Calculated properties

r2SCAN gives P2Ti2W (P4/mbm) a Ti 3d PDOS at E_F (states/eV/Ti atom) of 0.74, a W 5d PDOS at E_F (states/eV/W atom) of 0.59 and a P 3p PDOS at E_F (states/eV/P atom) of 0.096.